Task: estimate the DFT (r2SCAN) result for the trigonal Ba2Pt4InSn(10-10) surface (P-3m1) (12.0 Å film).
Answer: E_surf 1.19 J/m2

Task: estimate the DFT (r2SCAN) result for the rhombohedral Nb7Rh6(11-26) surface (R-3m).
Answer: E_surf 2.44 J/m2

Task: estimate the DFT (r2SCAN) result for the orthorhombic Mn5FeIr3(331) surface (Cmcm).
Answer: E_surf 2.02 J/m2

Q: What does DFT (r2SCAN) give for the trigonal Sc3In(SH)4S4(0001) surface (P3m1) (remark: may be polar)?
A: The E_surf is 0.27 J/m2.

Q: What does DFT (r2SCAN) give for the (101) surface of PaC2 (I4/mmm) (ending in half a plane of Pa over C)?
A: The E_surf is 2.32 J/m2.

Q: What does r2SCAN+rVV10 give for the (10-12) surface of SnO (P31c)?
A: The E_surf is 0.53 J/m2.

Q: What does DFT (r2SCAN) give for the (21-30) surface of Hf5Pb3B (P63/mcm)?
A: The E_surf is 1.30 J/m2.

Q: What does DFT (r2SCAN) give for the cubic Sr2ZrGeO6(100) surface (Fm-3m)?
A: The E_surf is 1.26 J/m2.

Task: estimate the r2SCAN+U result for the (100) surface of MgCr2O4 (Fd-3m).
Answer: E_surf 1.63 J/m2

Task: estimate the vdW-DF3-opt2 result for the orthorhombic Sc3Se(001) surface (Cmcm) (8.5 Å film) (remark: doubtful: it includes the strain energy of another functional's geometry).
Answer: E_surf 1.57 J/m2

Task: estimate the DFT (r2SCAN) result for the full-Heusler Co2FeSn(110) surface.
Answer: E_surf 1.72 J/m2

Q: What does DFT (r2SCAN) give for the triclinic Mn3Fe9Co(01-1) surface (P1)?
A: The E_surf is 2.51 J/m2.

Q: What does r2SCAN+rVV10 give for the rhombohedral ordered RbNaSnSbBr0.5Cl0.5(11-23) surface (R3m) (remark: may be polar)?
A: The E_surf is 0.49 J/m2.

Q: What does DFT (r2SCAN) give for the hexagonal Hf6NiAl2(0001) surface (P-62m) (no spin)?
A: The E_surf is 2.15 J/m2.

Q: What does DFT (r2SCAN) give for the (001) surface of YHf2Re6 (I41/amd)?
A: The E_surf is 2.68 J/m2.

Q: What does r2SCAN+D4 give for the trigonal Ge2Te3(10-13) surface (P-31m)?
A: The E_surf is 0.21 J/m2.